Computed values

r2SCAN run on La2Pd6B (R-3m) finished: dip position in the reflection spectrum = 430 nm, reflectivity at the dip wavelength = 41 %
r2SCAN run on orthorhombic ordered Mg₁.₅Zn₀.₅Ga (No. 65) finished: dip position in the reflection spectrum = 640 nm, reflectivity at the dip wavelength = 66 %
r2SCAN+rVV10 run on trigonal PdAu₂Sb₆ (No. 162) finished: dip position in the reflection spectrum = 720 nm, reflectivity at the dip wavelength = 66 %
r2SCAN run on orthorhombic Mg₂TiRh₃ (No. 65) finished: dip position in the reflection spectrum = 530 nm, reflectivity at the dip wavelength = 47 %
r2SCAN run on C14 LuMg₂ (No. 194) finished: dip position in the reflection spectrum = 560 nm, reflectivity at the dip wavelength = 47 %
r2SCAN run on tetragonal ScZn₁₂ (No. 139) finished: dip position in the reflection spectrum = 660 nm, reflectivity at the dip wavelength = 59 %
r2SCAN run on tetragonal URu₂Rh (No. 123) finished: dip position in the reflection spectrum = 520 nm, reflectivity at the dip wavelength = 59 %
r2SCAN run on tetragonal Y₄CoIn₃ (No. 123) finished: dip position in the reflection spectrum = 580 nm, reflectivity at the dip wavelength = 49 %
r2SCAN run on rhombohedral Pd₃AuAs₈ (No. 148) finished: dip position in the reflection spectrum = 490 nm, reflectivity at the dip wavelength = 56 %
r2SCAN run on cubic MgTiNiRh (No. 216) finished: dip position in the reflection spectrum = 510 nm, reflectivity at the dip wavelength = 47 %
r2SCAN+rVV10 run on orthorhombic BaAg₂SbTe₄ (No. 23) finished: dip position in the reflection spectrum = 510 nm, reflectivity at the dip wavelength = 29 %
r2SCAN run on TiCoP (Pnma) finished: dip position in the reflection spectrum = 550 nm, reflectivity at the dip wavelength = 50 %
r2SCAN run on monoclinic Y₃Sc₂S₇ (No. 12) finished: dip position in the reflection spectrum = 690 nm, reflectivity at the dip wavelength = 14 %
r2SCAN run on hexagonal LaPtCu (No. 194) finished: dip position in the reflection spectrum = 710 nm, reflectivity at the dip wavelength = 43 %
r2SCAN run on tetragonal LaMg₂Sn₂ (No. 139) finished: dip position in the reflection spectrum = 560 nm, reflectivity at the dip wavelength = 49 %
r2SCAN run on tetragonal ordered Ba₀.₂₅Sr₀.₇₅In (No. 123) finished: dip position in the reflection spectrum = 570 nm, reflectivity at the dip wavelength = 56 %